Computed values

Crystal, Symmetry, Theory, Result
HfZr2O6, I4/mmm, SevenNet-0 (machine-learned potential), unit cell volume 201.8 Å³; number of atoms in the cell 18; volume per atom 11.21 Å³
Tb2PtAl6Si4, R-3m, r2SCAN, unit cell volume (hexagonal axes) 759.7 Å³; number of atoms in the cell 39
ordered Sn0.5Ge0.5, P63/mmc, PBEsol, unit cell volume (4 atoms) 93.69 Å³
cubic ZnS, -, PBE, unit cell volume (Z = 4) 161.2 Å³
cubic perovskite TlGeI3, -, r2SCAN, unit cell volume (5 atoms) 197.6 Å³
IrNi7, Fm-3m, optB88-vdW, unit cell volume (32 atoms) 364.9 Å³
Ba3Lu2O7, I4/mmm, r2SCAN, unit cell volume (24 atoms) 400.6 Å³
cubic PdSe2, -, PBE, unit cell volume (12 atoms) 246.2 Å³
CsH2PO4, P21/m, vdW-DF2, unit cell volume 243.4 Å³; number of atoms in the cell 16; volume per atom 15.21 Å³
CuFeCoSn2, Pmma, PBEsol, unit cell volume 150.4 Å³; number of atoms in the cell 10; volume per atom 15.04 Å³
GeSe2, Fdd2, PBEsol, unit cell volume 2077 Å³; number of formula units Z 24; volume per atom 28.84 Å³
Sn2Si3, C2/m, PET-OMat-S (machine-learned potential), unit cell volume 517.0 Å³; number of formula units Z 4